Calculated properties

Crystal	Symmetry	Method	Imaginary part of the interband dielectric function at 3 eV	Imaginary part of the interband dielectric function at 5 eV
orthorhombic ZnMg2Ca	No. 63	r²SCAN	6.7	2.7